- α-B in R-3m: r²SCAN fixed-lattice el-ph contribution to dE_g/dT at room temperature -0.21 meV/K, explicit (electron-phonon) part of the zero-point shift of E$_g$ -192 meV, fixed-lattice el-ph ΔE$_g$(300 K) including ZPR -217 meV
- intermetallic CaCu$_2$Ga$_5$ in Immm: r²SCAN average volume per atom 17.0 Å^3/atom
- RbInW2O8 in P-3m1, electrons: r2SCAN with spin–orbit coupling (remark: The electrons are so heavy that they may hop rather than move in bands, which the calculation assumes) maximum power factor divided by relaxation time at room temperature 11 ×10¹⁰ W/(m K² s), maximum power factor divided by relaxation time at 600 K 8.2 ×10¹⁰ W/(m K² s), maximum power factor divided by relaxation time at 900 K 7.0 ×10¹⁰ W/(m K² s)
- Zr2Mo in Cmcm: r²SCAN real part ε$_1$ of the complex permittivity for 633 nm light -1.5, ε″(633 nm) 21
- intermetallic ZrNiAu in I4mm: RPA on RPBE's orbitals, for r2SCAN's lowest face surface formation energy calculated within the random-phase approximation (RPA) 1.80 J m⁻²
- intermetallic LaAu$_4$Zn in F$\bar{4}$3m: r²SCAN formation enthalpy -0.43 eV atom⁻¹
- intermetallic Mg$_2$Ir$_2$Ga$_3$ in C2/m: TPSS (remark: doubtful: it includes the strain energy of another functional's geometry) formation enthalpy -0.45 eV atom⁻¹
- FeSbS in P21/c, As on S's site: r2SCAN with HSE06 band edges ZPL energy for electron capture by the 0 charge state 0.71 eV, relaxation energy for electron capture in charge state 0 0.19 eV, mean energy of the phonons coupled to electron capture by a center of charge 0 36 meV, Huang–Rhys factor S (lower bound, electron capture, q = 0) 5.3, classical electron capture barrier ΔE$_b$ (initial charge 0) 0.36 eV, luminescence band maximum for radiative capture of an electron by the defect with charge 0 0.52 eV
- intermetallic Ca$_2$AgAu$_2$ in P4/mbm: r²SCAN plasma frequency 4.39 eV, Fermi-surface rms average of v$_F$ 7.34 ×10⁵ m/s, resistivity–mean free path product (ρλ) 20.1 ×10⁻¹⁶ Ω m², min. plasma freq. 4.21 eV, max. plasma freq. 4.73 eV, product of resistivity and electron mean free path along the most favourable axis 17.8 ×10⁻¹⁶ Ω m²
- Rb$_2$PH in Pnma: r2SCAN+rVV10 formation enthalpy -0.44 eV atom⁻¹
- Nb3V2Te4 in C2/m: r²SCAN calculated energy band gap 0.22 eV
- intermetallic Ti$_2$FeNi$_9$ in P4/mmm: r²SCAN electric field gradient V$_{zz}$ at Ti 0.13 ×10²¹ V/m², Ti-site field-gradient asymmetry parameter 0.00, magnitude of the Ti quadrupole coupling constant 0.782 MHz, highest nuclear quadrupole resonance frequency of titanium 0.168 MHz, electric field gradient V$_{zz}$ at Fe -0.28 ×10²¹ V/m², Fe-site field-gradient asymmetry parameter 0.00